DFT results

[r²SCAN with spin–orbit coupling] parkerite-type Bi2Rh3S2, p-type conduction (remark: The undoped crystal's own electrons and holes change the coefficient by 10 μV/K or more up to 10²¹ per cm³ at 300 K, up to 10²¹ at 600 K and up to 10²¹ at 900 K, and the second set's often at heavier doping and lower temperature too. Those values, of which some even have their sign reversed, hang on the overlap, and on giving electrons and holes the same relaxation time. r2SCAN can close a real gap): thermoelectric power (TEP) at 300 K with doping of 1e+18 per cubic centimetre = 5 μV K⁻¹, thermoelectric power (TEP) at 300 K with doping of 1e+19 per cubic centimetre = 5 μV K⁻¹, thermoelectric power (TEP) at 300 K with doping of 1e+20 per cubic centimetre = 5 μV K⁻¹, thermoelectric power (TEP) at 300 K with doping of 1e+21 per cubic centimetre = 2 μV K⁻¹
[r²SCAN with spin–orbit coupling] ScGaS3 (Pnma), electrons: thermoelectric power (TEP) at 300 K with doping of 1e+18 per cubic centimetre = -626 μV K⁻¹, thermoelectric power (TEP) at 300 K with doping of 1e+19 per cubic centimetre = -428 μV K⁻¹, thermoelectric power (TEP) at 300 K with doping of 1e+20 per cubic centimetre = -237 μV K⁻¹, thermoelectric power (TEP) at 300 K with doping of 1e+21 per cubic centimetre = -86 μV K⁻¹
[HSE06 with spin–orbit coupling] LaAsTe (Pnma), holes: thermoelectric power (TEP) at 300 K with doping of 1e+18 per cubic centimetre = 495 μV K⁻¹, thermoelectric power (TEP) at 300 K with doping of 1e+19 per cubic centimetre = 300 μV K⁻¹, thermoelectric power (TEP) at 300 K with doping of 1e+20 per cubic centimetre = 121 μV K⁻¹, thermoelectric power (TEP) at 300 K with doping of 1e+21 per cubic centimetre = 25 μV K⁻¹
[HSE06 with spin–orbit coupling] Cd3ZnO4 (Cmmm), holes: thermoelectric power (TEP) at 300 K with doping of 1e+18 per cubic centimetre = 608 μV K⁻¹, thermoelectric power (TEP) at 300 K with doping of 1e+19 per cubic centimetre = 411 μV K⁻¹, thermoelectric power (TEP) at 300 K with doping of 1e+20 per cubic centimetre = 230 μV K⁻¹, thermoelectric power (TEP) at 300 K with doping of 1e+21 per cubic centimetre = 101 μV K⁻¹
[r²SCAN with spin–orbit coupling] Au3CsSe2 (P-3m1), negative charge carriers (e⁻): thermoelectric power (TEP) at 300 K with doping of 1e+18 per cubic centimetre = -515 μV K⁻¹, thermoelectric power (TEP) at 300 K with doping of 1e+19 per cubic centimetre = -320 μV K⁻¹, thermoelectric power (TEP) at 300 K with doping of 1e+20 per cubic centimetre = -145 μV K⁻¹, thermoelectric power (TEP) at 300 K with doping of 1e+21 per cubic centimetre = -52 μV K⁻¹
[HSE06 with spin–orbit coupling] defect chalcopyrite Ga2HgTe4, p-type conduction: thermoelectric power (TEP) at 300 K with doping of 1e+18 per cubic centimetre = 332 μV K⁻¹, thermoelectric power (TEP) at 300 K with doping of 1e+19 per cubic centimetre = 172 μV K⁻¹, thermoelectric power (TEP) at 300 K with doping of 1e+20 per cubic centimetre = 97 μV K⁻¹, thermoelectric power (TEP) at 300 K with doping of 1e+21 per cubic centimetre = 36 μV K⁻¹
[HSE06 with spin–orbit coupling] Cd4NaP3 (R-3m), p-type conduction: thermoelectric power (TEP) at 300 K with doping of 1e+18 per cubic centimetre = 467 μV K⁻¹, thermoelectric power (TEP) at 300 K with doping of 1e+19 per cubic centimetre = 280 μV K⁻¹, thermoelectric power (TEP) at 300 K with doping of 1e+20 per cubic centimetre = 123 μV K⁻¹, thermoelectric power (TEP) at 300 K with doping of 1e+21 per cubic centimetre = 36 μV K⁻¹
[HSE06 with spin–orbit coupling] GaInAg2Te4 (I-42m), p-type conduction: thermoelectric power (TEP) at 300 K with doping of 1e+18 per cubic centimetre = 342 μV K⁻¹, thermoelectric power (TEP) at 300 K with doping of 1e+19 per cubic centimetre = 187 μV K⁻¹, thermoelectric power (TEP) at 300 K with doping of 1e+20 per cubic centimetre = 93 μV K⁻¹, thermoelectric power (TEP) at 300 K with doping of 1e+21 per cubic centimetre = 32 μV K⁻¹
[HSE06 with spin–orbit coupling] NiPd3S4 (P42/m), electrons: thermoelectric power (TEP) at 300 K with doping of 1e+18 per cubic centimetre = -471 μV K⁻¹, thermoelectric power (TEP) at 300 K with doping of 1e+19 per cubic centimetre = -274 μV K⁻¹, thermoelectric power (TEP) at 300 K with doping of 1e+20 per cubic centimetre = -95 μV K⁻¹, thermoelectric power (TEP) at 300 K with doping of 1e+21 per cubic centimetre = -34 μV K⁻¹
[HSE06 with spin–orbit coupling] Mg2GeO4 (Pnma), holes: thermoelectric power (TEP) at 300 K with doping of 1e+18 per cubic centimetre = 676 μV K⁻¹, thermoelectric power (TEP) at 300 K with doping of 1e+19 per cubic centimetre = 478 μV K⁻¹, thermoelectric power (TEP) at 300 K with doping of 1e+20 per cubic centimetre = 282 μV K⁻¹, thermoelectric power (TEP) at 300 K with doping of 1e+21 per cubic centimetre = 110 μV K⁻¹
[r²SCAN with spin–orbit coupling] Sn2IF3 (Cmcm), negative charge carriers (e⁻): thermoelectric power (TEP) at 300 K with doping of 1e+18 per cubic centimetre = -573 μV K⁻¹, thermoelectric power (TEP) at 300 K with doping of 1e+19 per cubic centimetre = -376 μV K⁻¹, thermoelectric power (TEP) at 300 K with doping of 1e+20 per cubic centimetre = -191 μV K⁻¹, thermoelectric power (TEP) at 300 K with doping of 1e+21 per cubic centimetre = -66 μV K⁻¹
[HSE06 with spin–orbit coupling] SnHgS (P3m1), negative charge carriers (e⁻): thermoelectric power (TEP) at 300 K with doping of 1e+18 per cubic centimetre = -461 μV K⁻¹, thermoelectric power (TEP) at 300 K with doping of 1e+19 per cubic centimetre = -267 μV K⁻¹, thermoelectric power (TEP) at 300 K with doping of 1e+20 per cubic centimetre = -102 μV K⁻¹, thermoelectric power (TEP) at 300 K with doping of 1e+21 per cubic centimetre = -33 μV K⁻¹
[HSE06 with spin–orbit coupling] Ag2HgSiSe3S (Cm), holes: thermoelectric power (TEP) at 300 K with doping of 1e+18 per cubic centimetre = 509 μV K⁻¹, thermoelectric power (TEP) at 300 K with doping of 1e+19 per cubic centimetre = 316 μV K⁻¹, thermoelectric power (TEP) at 300 K with doping of 1e+20 per cubic centimetre = 154 μV K⁻¹, thermoelectric power (TEP) at 300 K with doping of 1e+21 per cubic centimetre = 53 μV K⁻¹
[r²SCAN with spin–orbit coupling] Ba3Te2Se (Immm), p-type conduction: thermoelectric power (TEP) at 300 K with doping of 1e+18 per cubic centimetre = 466 μV K⁻¹, thermoelectric power (TEP) at 300 K with doping of 1e+19 per cubic centimetre = 279 μV K⁻¹, thermoelectric power (TEP) at 300 K with doping of 1e+20 per cubic centimetre = 133 μV K⁻¹, thermoelectric power (TEP) at 300 K with doping of 1e+21 per cubic centimetre = 52 μV K⁻¹
[HSE06 with spin–orbit coupling] CdSeO4 (Pmn21), p-type conduction: thermoelectric power (TEP) at 300 K with doping of 1e+18 per cubic centimetre = 798 μV K⁻¹, thermoelectric power (TEP) at 300 K with doping of 1e+19 per cubic centimetre = 600 μV K⁻¹, thermoelectric power (TEP) at 300 K with doping of 1e+20 per cubic centimetre = 402 μV K⁻¹, thermoelectric power (TEP) at 300 K with doping of 1e+21 per cubic centimetre = 210 μV K⁻¹
[r²SCAN with spin–orbit coupling] La2O2Se (P-3m1), p-type conduction: thermoelectric power (TEP) at 300 K with doping of 1e+18 per cubic centimetre = 521 μV K⁻¹, thermoelectric power (TEP) at 300 K with doping of 1e+19 per cubic centimetre = 325 μV K⁻¹, thermoelectric power (TEP) at 300 K with doping of 1e+20 per cubic centimetre = 150 μV K⁻¹, thermoelectric power (TEP) at 300 K with doping of 1e+21 per cubic centimetre = 44 μV K⁻¹